Computed values

Task: estimate the r²SCAN result for Ba3Si2Zn2 (C2/m).
Answer: modulus of rigidity (G) 12.8 GPa, Young modulus 33.4 GPa, Poisson's coefficient ν 0.30, volumetric mass density 4.65 g/cm^3, bulk modulus of elasticity 27.4 GPa and Ranganathan–Ostoja-Starzewski anisotropy index 0.98